First-principles data

According to r²SCAN+U, Ca2Ni3O8 in C2/m has an average on-site force constant of Ca of 153 N/m, an average on-site force constant of Ni of 556 N/m and an average on-site force constant of O of 240 N/m.
According to DFT-r2SCAN, HfNbMo in Imma has an ε_1 at 633 nm of 2.6 and a dielectric loss factor ε″ at 633 nm wavelength of 36.
At the DFT-r2SCAN level, Y3Mg3RhCuZn in P-6 shows a phonon energy at which the cumulative resistivity at 77 K reaches 50% of its total of 12 meV.
At the rVV10 level, In3Se4 in R-3m shows an E_f of -0.5 eV atom⁻¹.